DFT results

At the PET-OMat-S (machine-learned potential) level, Fe1 In2 Pd1 Ti2 Zn2 [No. 115] shows a volume of the unit cell (8 atoms) of 128.9 Å³.
According to DFT (r2SCAN), Na2SrSiS4 [P-42c] has a volume of the unit cell (Z = 2) of 414.3 Å³ and a volume per atom of 25.89 Å³.
At the DFT (r2SCAN) level, ZnTa2(P2O7)3 [P21/c] shows a volume of the unit cell of 793.8 Å³ and a number of formula units Z of 2.
At the r2SCAN+rVV10 level, Cl6 Hf1 K2 [No. 87] shows a volume of the unit cell of 484.9 Å³ and a number of atoms in the cell of 18.
According to MACE-MPA-0 (machine-learned potential), Se1 Si1 Th1 [No. 139] has a volume of the unit cell (12 atoms) of 281.1 Å³ and a volume per atom of 23.43 Å³.
According to r2SCAN+rVV10, Bi3 Zr5 [No. 193] has a volume of the unit cell (16 atoms) of 378.4 Å³.
According to SevenNet-l3i5 (machine-learned potential), Al1 Ca1 La1 O4 [No. 107] has a volume of the unit cell (14 atoms) of 172.5 Å³.
At the DFT (r2SCAN) level, Er3Ni13B2 [P6/mmm] shows a volume of the unit cell of 221.6 Å³, a number of formula units Z of 1 and a volume per atom of 12.31 Å³.